Simulation summary

r2SCAN+rVV10 with HSE06 band edges gives the hexagonal Co (0001)/rhombohedral KLaO2 (0001) interface (remark: this method failed a lab check: a barrier's change between two metals on one substrate) an electron barrier of 4.45 eV and a hole barrier of 0.679 eV.
DFT (r2SCAN) gives Y2Pt3CuGe4 in P-4m2 a unscreened plasma energy of free electrons of 5.21 eV, a least unscreened plasma energy over polarisations of 4.82 eV, a lowest plasmon of 16.26 eV, a plasmonic quality −ε1/ε2 at 633 nm of 0.34, a sunlight absorbed by an opaque piece of 41 % and a daylight through a 10 nm film of 39 %.
DFT (r2SCAN) gives Au3In in I4/mmm a mean Bader basin volume (Au) of 19.4 Å³ and a mean Bader basin volume (In) of 15.4 Å³.
DFT (r2SCAN) gives substitutional copper on the nickel site in Fe7Ni in P4/mmm (1 out of 4) a density of states within about 0.4 eV of the Fermi level of 0.810 states/eV per atom, a spin polarisation near the Fermi level of -64.78 %, a net spin moment of the cell of 75.43 μB and a largest spin moment on one atom of 2.663 μB.